DFT results

trigonal In2Si (P-3m1, trigonal) was studied in r²SCAN, where its unit cell volume (Z = 26) equals 1949 Å³.

Within GGA-PBE, cubic AgPb3 (Pm-3m, cubic) is found to have a unit cell volume of 113.1 Å³ and a number of formula units Z of 1.

Cr3Si-type Mo3Si was studied in TM, where its unit cell volume equals 116.4 Å³ and its number of formula units Z equals 2.

B2 LuPd was studied in r²SCAN, where its unit cell volume (Z = 1) equals 39.86 Å³.

Within vdW-DF-C09, rhombohedral LiSbBr4 (R-3m, rhombohedral) is found to have a unit cell volume (hexagonal axes, 18 atoms) of 477.0 Å³.

rhombohedral Sc2(CN2)3 (R32, rhombohedral) was studied in r²SCAN, where its unit cell volume (hexagonal axes, Z = 3) equals 448.5 Å³.

Within r2SCAN+rVV10, tetragonal RbInSb2 (I-42d, tetragonal) is found to have a unit cell volume (Z = 8) of 1225 Å³ and a volume per atom of 38.28 Å³.

trigonal CoSnSi2 (P-3m1, trigonal) was studied in r²SCAN, where its unit cell volume equals 64.60 Å³, its number of atoms in the cell equals 4 and its volume per atom equals 16.15 Å³.

Within GFN1-xTB (tight binding), In3GaN4 (Cc) is found to have a unit cell volume of 515.4 Å³, a number of formula units Z of 4 and a volume per atom of 16.11 Å³.

rhombohedral LuAuO2 (R-3m, rhombohedral) was studied in HSE, where its unit cell volume (hexagonal axes) equals 191.0 Å³ and its number of atoms in the cell equals 12.

Within LDA, cubic Tl2MnBr6 (Fm-3m, cubic) is found to have a unit cell volume of 943.0 Å³, a number of formula units Z of 4 and a volume per atom of 26.19 Å³.

half-Heusler HfRhAs (F-43m, cubic) was studied in r²SCAN, where its unit cell volume (12 atoms) equals 220.9 Å³.

cubic Pd2AgZn (Fm-3m, cubic) was studied in r²SCAN, where its unit cell volume (Z = 4) equals 240.7 Å³.

Within GGA-PBE, orthorhombic Ti3MoN2 (Imm2, orthorhombic) is found to have a unit cell volume of 150.8 Å³ and a number of formula units Z of 2.

Within HSE, monoclinic Li3Sr5Ag2Te5F5 (P2/c, monoclinic) is found to have a unit cell volume (40 atoms) of 896.8 Å³.

Cd3SSe2 (Cmc21) was studied in r²SCAN, where its unit cell volume equals 665.4 Å³ and its number of formula units Z equals 4.

Within GGA-PBEsol, InBiO4 (P2/c) is found to have a unit cell volume of 157.1 Å³ and a number of atoms in the cell of 12.

tetragonal Sc5RuPd4 (P4/mmm, tetragonal) was studied in r²SCAN, where its unit cell volume equals 175.2 Å³ and its number of atoms in the cell equals 10.

monoclinic Cs3AgSe (P21/m, monoclinic) was studied in r2SCAN+rVV10, where its unit cell volume (10 atoms) equals 423.5 Å³.

tetragonal TiNb2C3 (I4/mmm, tetragonal) was studied in r²SCAN, where its unit cell volume (Z = 2) equals 131.0 Å³.

Within r2SCANh, PbHgSeTe (P3m1) is found to have a unit cell volume of 298.9 Å³ and a number of atoms in the cell of 8.

Within r²SCAN, B20 ReSi is found to have a unit cell volume (8 atoms) of 108.4 Å³ and a volume per atom of 13.55 Å³.

orthorhombic BaPbSn2O6 (Pmm2, orthorhombic) was studied in CHGNet 0.3.0 (machine-learned potential), where its unit cell volume (Z = 1) equals 145.0 Å³.

Within r2SCAN+rVV10, monoclinic MgBrCl (P21/m, monoclinic) is found to have a unit cell volume of 147.4 Å³, a number of formula units Z of 2 and a volume per atom of 24.56 Å³.